Calculated properties

tetragonal InS in I4/mcm was studied in PBEsol, where its volume of the unit cell equals 383.4 Å³ and its number of formula units Z equals 8.

CoBe12 in I4/mmm was studied in r2SCAN, where its volume of the unit cell equals 208.0 Å³, its number of atoms in the cell equals 26 and its volume per atom equals 8.000 Å³.

Within PET-OMAD-S (machine-learned potential), monoclinic Mg₂Zn₂STe₃ in Pm is found to have a volume of the unit cell of 223.4 Å³, a number of formula units Z of 1 and a volume per atom of 27.93 Å³.

rhombohedral Pb₅SSeTe₃ in R3m was studied in r2SCAN, where its volume of the unit cell (hexagonal axes) equals 1252 Å³ and its number of atoms in the cell equals 30.